r2SCAN gives Ta7Mo (R-3m) a field gradient Vzz (Mo) of 0.27 ×10²¹ V/m², a field gradient's asymmetry (Mo) of 0.00, a quadrupole coupling size (Mo) of 0.145 MHz and a highest NQR line (Mo) of 0.044 MHz. r2SCAN predicts that BaPtTaO6 (P312) has a field gradient Vzz (Ba) of -10.5 ×10²¹ V/m², a field gradient's asymmetry (Ba) of 0.03, a quadrupole coupling size (Ba) of 59.8 MHz, a highest NQR line (Ba) of 29.9 MHz, a field gradient Vzz (Ta) of 15.9 ×10²¹ V/m² and a field gradient's asymmetry (Ta) of 0.05. r2SCAN predicts that HfNb5 (Cmmm) has a field gradient Vzz (Hf) of 4.29 ×10²¹ V/m², a field gradient's asymmetry (Hf) of 0.68, a quadrupole coupling size (Hf) of 350 MHz and a highest NQR line (Hf) of 71.3 MHz. r2SCAN predicts that Pd8AuZn2 (C2/m) has a field gradient Vzz (Zn) of -1.31 ×10²¹ V/m², a field gradient's asymmetry (Zn) of 0.78, a quadrupole coupling size (Zn) of 3.86 MHz and a highest NQR line (Zn) of 1.06 MHz. r2SCAN gives La3Au2Zn (Cmmm) a field gradient Vzz (Zn) of 1.74 ×10²¹ V/m², a field gradient's asymmetry (Zn) of 0.36, a quadrupole coupling size (Zn) of 5.12 MHz and a highest NQR line (Zn) of 1.50 MHz. r2SCAN predicts that Y8P3NSe4 (R-3m) has a field gradient Vzz (P) of -0.64 ×10²¹ V/m², a field gradient's asymmetry (P) of 0.50, a field gradient Vzz (N) of 0.38 ×10²¹ V/m², a field gradient's asymmetry (N) of 0.00, a quadrupole coupling size (N) of 0.186 MHz and a highest NQR line (N) of 0.140 MHz. r2SCAN predicts that TmAuAl (Pnma) has a field gradient Vzz (Al) of 1.79 ×10²¹ V/m², a field gradient's asymmetry (Al) of 0.23, a quadrupole coupling size (Al) of 6.34 MHz and a highest NQR line (Al) of 1.88 MHz. r2SCAN+rVV10 predicts that TaMo2Te2Se4 (P3m1) has a field gradient Vzz (Ta) of -14.2 ×10²¹ V/m², a field gradient's asymmetry (Ta) of 0.00, a quadrupole coupling size (Ta) of 1087 MHz and a highest NQR line (Ta) of 233 MHz. r2SCAN+rVV10 predicts that cubic antiperovskite Sr3PN has a field gradient Vzz (Sr) of -24.0 ×10²¹ V/m², a field gradient's asymmetry (Sr) of 0.00, a quadrupole coupling size (Sr) of 177 MHz, a highest NQR line (Sr) of 29.5 MHz, a field gradient Vzz (P) of 0.00 ×10²¹ V/m² and a field gradient Vzz (N) of 0.00 ×10²¹ V/m². r2SCAN gives Ba2TaMoN5 (Cmc21) a field gradient Vzz (Ta) of 22.9 ×10²¹ V/m², a field gradient's asymmetry (Ta) of 0.84, a quadrupole coupling size (Ta) of 1756 MHz, a highest NQR line (Ta) of 348 MHz, a field gradient Vzz (Mo) of -8.44 ×10²¹ V/m² and a field gradient's asymmetry (Mo) of 0.60. r2SCAN gives ZrPd5Au6 (Cmmm) a field gradient Vzz (Zr) of -1.76 ×10²¹ V/m², a field gradient's asymmetry (Zr) of 0.54, a quadrupole coupling size (Zr) of 7.50 MHz and a highest NQR line (Zr) of 2.14 MHz. r2SCAN gives CeZnN2 (R-3m) a field gradient Vzz (N) of 2.63 ×10²¹ V/m², a field gradient's asymmetry (N) of 0.00, a quadrupole coupling size (N) of 1.30 MHz and a highest NQR line (N) of 0.975 MHz. r2SCAN+rVV10 gives Tl3CaPu2S6 (C2/m) a field gradient Vzz (Ca) of 1.07 ×10²¹ V/m², a field gradient's asymmetry (Ca) of 0.50, a quadrupole coupling size (Ca) of 1.05 MHz and a highest NQR line (Ca) of 0.220 MHz. r2SCAN+U predicts that NaV(AsO4)(CO3) (P21) has a field gradient Vzz (Na) of 1.32 ×10²¹ V/m², a field gradient's asymmetry (Na) of 0.92, a quadrupole coupling size (Na) of 3.32 MHz, a highest NQR line (Na) of 1.88 MHz, a field gradient Vzz (V) of 6.94 ×10²¹ V/m² and a field gradient's asymmetry (V) of 0.28. r2SCAN predicts that CaRhGe (P4/nmm) has a field gradient Vzz (Ge) of -2.19 ×10²¹ V/m², a field gradient's asymmetry (Ge) of 0.00, a quadrupole coupling size (Ge) of 10.4 MHz and a highest NQR line (Ge) of 1.73 MHz. r2SCAN predicts that La2MnFe2 (C2/m) has a field gradient Vzz (La) of 11.6 ×10²¹ V/m², a field gradient's asymmetry (La) of 0.33, a quadrupole coupling size (La) of 58.0 MHz, a highest NQR line (La) of 12.3 MHz, a field gradient Vzz (Mn) of -8.93 ×10²¹ V/m² and a field gradient's asymmetry (Mn) of 0.62. r2SCAN+rVV10 predicts that KAgCeCl6 (P-31c) has a field gradient Vzz (K) of -0.27 ×10²¹ V/m², a field gradient's asymmetry (K) of 0.00, a quadrupole coupling size (K) of 0.392 MHz, a highest NQR line (K) of 0.196 MHz, a field gradient Vzz (Ag) of 0.90 ×10²¹ V/m² and a field gradient's asymmetry (Ag) of 0.00. r2SCAN predicts that LaRhGe2 (Cmcm) has a field gradient Vzz (La) of 3.44 ×10²¹ V/m², a field gradient's asymmetry (La) of 0.47, a quadrupole coupling size (La) of 17.1 MHz, a highest NQR line (La) of 3.58 MHz, a field gradient Vzz (Rh) of -2.38 ×10²¹ V/m² and a field gradient's asymmetry (Rh) of 0.49. r2SCAN gives CaCu4Al8 (I4/mmm) a field gradient Vzz (Ca) of 0.06 ×10²¹ V/m², a field gradient's asymmetry (Ca) of 0.00, a quadrupole coupling size (Ca) of 0.059 MHz, a highest NQR line (Ca) of 0.013 MHz, a field gradient Vzz (Cu) of -1.97 ×10²¹ V/m² and a field gradient's asymmetry (Cu) of 0.65. r2SCAN+rVV10 predicts that Ag2InGaTe4 (I-42m) has a field gradient Vzz (Ga) of -0.06 ×10²¹ V/m², a field gradient's asymmetry (Ga) of 0.00, a quadrupole coupling size (Ga) of 0.248 MHz, a highest NQR line (Ga) of 0.124 MHz, a field gradient Vzz (Te) of -31.9 ×10²¹ V/m² and a field gradient's asymmetry (Te) of 0.66. r2SCAN gives Na3Y3TeS8 (R-3m) a field gradient Vzz (Na) of -0.189 ×10²¹ V/m², a field gradient's asymmetry (Na) of 0.06, a quadrupole coupling size (Na) of 0.476 MHz, a highest NQR line (Na) of 0.238 MHz, a field gradient Vzz (Y) of 2.66 ×10²¹ V/m² and a field gradient's asymmetry (Y) of 0.13. r2SCAN+rVV10 predicts that Ag2InAsSe4 (P1) has a field gradient Vzz (In) of -8.85 ×10²¹ V/m², a field gradient's asymmetry (In) of 0.89, a quadrupole coupling size (In) of 165 MHz, a highest NQR line (In) of 25.7 MHz, a field gradient Vzz (As) of -10.3 ×10²¹ V/m² and a field gradient's asymmetry (As) of 0.23. r2SCAN gives PtCuAg (I4mm) a field gradient Vzz (Cu) of -0.13 ×10²¹ V/m², a field gradient's asymmetry (Cu) of 0.00, a quadrupole coupling size (Cu) of 0.679 MHz, a highest NQR line (Cu) of 0.339 MHz, a field gradient Vzz (Ag) of -1.48 ×10²¹ V/m² and a field gradient's asymmetry (Ag) of 0.00. r2SCAN+rVV10 gives C12H8CuN8NiO4 (C2/c) a field gradient Vzz (Cu) of -9.63 ×10²¹ V/m², a field gradient's asymmetry (Cu) of 0.23, a quadrupole coupling size (Cu) of 51.2 MHz, a highest NQR line (Cu) of 25.8 MHz, a field gradient Vzz (Ni) of -0.59 ×10²¹ V/m² and a field gradient's asymmetry (Ni) of 0.07. r2SCAN predicts that AgAuSe2 (C2/m) has a field gradient Vzz (Ag) of -16.8 ×10²¹ V/m², a field gradient's asymmetry (Ag) of 0.05, a field gradient Vzz (Se) of -21.5 ×10²¹ V/m² and a field gradient's asymmetry (Se) of 0.01. r2SCAN predicts that Sr2PdCuP2 (P-6m2) has a field gradient Vzz (Sr) of -3.00 ×10²¹ V/m², a field gradient's asymmetry (Sr) of 0.00, a quadrupole coupling size (Sr) of 22.1 MHz, a highest NQR line (Sr) of 3.69 MHz, a field gradient Vzz (Cu) of 9.99 ×10²¹ V/m² and a field gradient's asymmetry (Cu) of 0.00. r2SCAN gives TiVGa2 (P4/mmm) a field gradient Vzz (Ti) of 3.02 ×10²¹ V/m², a field gradient's asymmetry (Ti) of 0.00, a quadrupole coupling size (Ti) of 18.0 MHz, a highest NQR line (Ti) of 3.86 MHz, a field gradient Vzz (V) of 0.48 ×10²¹ V/m² and a field gradient's asymmetry (V) of 0.00. r2SCAN+rVV10 predicts that C7H7ClCuNO2 (P21/c) has a field gradient Vzz (N) of -6.52 ×10²¹ V/m², a field gradient's asymmetry (N) of 0.09, a quadrupole coupling size (N) of 3.22 MHz, a highest NQR line (N) of 2.49 MHz, a field gradient Vzz (Cu) of 5.85 ×10²¹ V/m² and a field gradient's asymmetry (Cu) of 0.98. r2SCAN+U+rVV10 gives RbTlFeCl5 (C2/c) a field gradient Vzz (Rb) of -5.95 ×10²¹ V/m², a field gradient's asymmetry (Rb) of 0.17, a quadrupole coupling size (Rb) of 19.2 MHz, a highest NQR line (Rb) of 9.64 MHz, a field gradient Vzz (Tl) of -27.7 ×10²¹ V/m² and a field gradient's asymmetry (Tl) of 0.30. r2SCAN predicts that ScHfFeNi (P4mm) has a field gradient Vzz (Sc) of -0.49 ×10²¹ V/m², a field gradient's asymmetry (Sc) of 0.83, a quadrupole coupling size (Sc) of 2.60 MHz, a highest NQR line (Sc) of 0.515 MHz, a field gradient Vzz (Hf) of 7.09 ×10²¹ V/m² and a field gradient's asymmetry (Hf) of 0.37. r2SCAN gives Sc2GaAl2 (Amm2) a field gradient Vzz (Ga) of 5.87 ×10²¹ V/m², a field gradient's asymmetry (Ga) of 0.38, a quadrupole coupling size (Ga) of 24.3 MHz and a highest NQR line (Ga) of 12.4 MHz. r2SCAN predicts that LaCoIrP2 (I-4m2) has a field gradient Vzz (La) of -3.14 ×10²¹ V/m², a quadrupole coupling size (La) of 15.6 MHz, a highest NQR line (La) of 3.35 MHz, a field gradient Vzz (Co) of -2.24 ×10²¹ V/m² and a field gradient's asymmetry (Co) of 0.03.